| compound | space group | case | functional | formation energy from the elements [eV/atom] |
|---|---|---|---|---|
| triclinic AgScIr₂O₆ | P1̄ | - | r2SCAN meta-GGA | -1.49 |
| monoclinic TlPdTe | C2/m | - | r2SCAN+rVV10 | -0.33 |
| rhombohedral Y₂AsS | R3̄m | - | r2SCAN meta-GGA | -2.07 |
| Li4Sr3P4 | Immm | - | LAK | -1.03 |
| tetragonal BaSrCd₂Sb₄ | P4mm | 3 + 3 superlattice | r2SCAN meta-GGA | -0.71 |
| KCu3S2 | C2/m | - | r2SCAN+D3 | -0.57 |
| IrNi4 | I4/m | - | SevenNet-l3i5 (machine-learned potential) | -0.02 |
| V2CrRh9 | P4/mmm | - | MACE-MPA-0 (machine-learned potential) | -0.30 |
| orthorhombic Mg₁₁Ni₂₄SnO₃₆ | Cmmm | - | r2SCAN+U | -1.76 |
| CrCo5As | P4/mmm | - | r2SCAN meta-GGA | 0.16 |
| triclinic CsKFeBr₄ | P1̄ | - | r2SCAN+U+rVV10 | -1.52 |
| half-Heusler zirconium nickel stannide | F4̄3m | - | HSE06, corrected for spin-orbit coupling | -0.80 |